Calculated properties

Ca₃PtO₆ (R3̄) was studied in DFT (r2SCAN) (remark: without LO-TO splitting), where its maximum zone-center phonon frequency (no LO-TO splitting) equals 674 cm⁻¹.